Computed values

1. barium tungsten oxide (BaWO₄) (I4₁/amd): DFT (r2SCAN) dimensionless Fröhlich coupling strength for electrons 4.03, electron polaron binding energy 160 meV, polaron-renormalized electron effective mass 2.6 m_0, ⟨ħω_LO⟩ 38 meV
2. ZrPN₃ (C2/c): DFT (r2SCAN) dimensionless Fröhlich coupling strength for electrons 1.28, electron polaron binding energy 104 meV, polaron-renormalized electron effective mass 1.0 m_0, Frohlich coupling strength for holes 1.66, hole-polaron binding energy Eb 138 meV, polaron-renormalised hole mass 1.9 m_0
3. chalcopyrite BeGeN₂: DFT (r2SCAN) dimensionless Fröhlich coupling strength for electrons 0.661, electron polaron binding energy 71 meV, polaron-renormalized electron effective mass 0.43 m_0, Frohlich coupling strength for holes 1.17, hole-polaron binding energy Eb 126 meV, polaron-renormalised hole mass 1.2 m_0
4. YBO₂Te (Cmc2₁): DFT (r2SCAN) dimensionless Fröhlich coupling strength for electrons 2.66, electron polaron binding energy 107 meV, polaron-renormalized electron effective mass 2.1 m_0, Frohlich coupling strength for holes 2.02, hole-polaron binding energy Eb 85 meV, polaron-renormalised hole mass 1.1 m_0
5. iodine trioxide (IO₃) (P1̄): r2SCAN+rVV10 and r2SCAN dimensionless Fröhlich coupling strength for electrons 2.18, electron polaron binding energy 132 meV, polaron-renormalized electron effective mass 1.2 m_0, Frohlich coupling strength for holes 4.73, hole-polaron binding energy Eb 303 meV, ⟨ħω_LO⟩ 60 meV
6. MgGa₂TiO₆ (R3): DFT (r2SCAN) dimensionless Fröhlich coupling strength for electrons 4.89, electron polaron binding energy 436 meV, Frohlich coupling strength for holes 4.04, hole-polaron binding energy Eb 356 meV, ⟨ħω_LO⟩ 83 meV
7. Bi2O2(TeO3) (Aem2): r2SCAN+rVV10 and r2SCAN dimensionless Fröhlich coupling strength for electrons 3.01, electron polaron binding energy 119 meV, polaron-renormalized electron effective mass 1.6 m_0, Frohlich coupling strength for holes 4.21, hole-polaron binding energy Eb 171 meV, polaron-renormalised hole mass 4.8 m_0
8. rock-salt silver monochloride (Fm3̄m): DFT (r2SCAN) dimensionless Fröhlich coupling strength for electrons 1.72, electron polaron binding energy 39 meV, polaron-renormalized electron effective mass 0.39 m_0, Frohlich coupling strength for holes 3.21, hole-polaron binding energy Eb 75 meV, polaron-renormalised hole mass 1.8 m_0
9. MgZnSe2 (Pmn21): r2SCAN+rVV10 and r2SCAN dimensionless Fröhlich coupling strength for electrons 0.546, electron polaron binding energy 20 meV, polaron-renormalized electron effective mass 0.19 m_0, Frohlich coupling strength for holes 1.26, hole-polaron binding energy Eb 46 meV, ⟨ħω_LO⟩ 36 meV
10. La3AgSiSe7 (P63): DFT (r2SCAN) dimensionless Fröhlich coupling strength for electrons 1.69, electron polaron binding energy 40 meV, polaron-renormalized electron effective mass 1.3 m_0, Frohlich coupling strength for holes 1.74, hole-polaron binding energy Eb 41 meV, polaron-renormalised hole mass 1.3 m_0
11. MgZn₃S₄ (P4̄3m): DFT (r2SCAN) dimensionless Fröhlich coupling strength for electrons 0.621, electron polaron binding energy 28 meV, polaron-renormalized electron effective mass 0.24 m_0, Frohlich coupling strength for holes 1.28, hole-polaron binding energy Eb 58 meV, polaron-renormalised hole mass 1.2 m_0
12. BaSc₂F₈ (C2): DFT (r2SCAN) dimensionless Fröhlich coupling strength for electrons 20.2, Frohlich coupling strength for holes 18.7, ⟨ħω_LO⟩ 47 meV